Within r2SCAN, HfFe4Zn [F-43m] is found to have an energy above the hull (EAH) of 86 meV/atom, an E_coh per atom of 4.47 eV atom⁻¹, a Fermi-level density of states of 1.26 per eV per atom, a bare linear specific-heat coefficient γb of 17.82 mJ/(mol K²), a mass density of 9.52 g/cc and an E_form (SOC) of -0.060 eV atom⁻¹.
Within r2SCAN, tetragonal Hf₅CN₄ [I4/m] is found to have an energy above the hull (EAH) of 11 meV/atom, an E_coh per atom of 7.62 eV atom⁻¹, a Fermi-level density of states of 0.28 per eV per atom, a bare linear specific-heat coefficient γb of 6.6 mJ/(mol K²), a mass density of 13.55 g/cc and an E_form (SOC) of -1.762 eV atom⁻¹.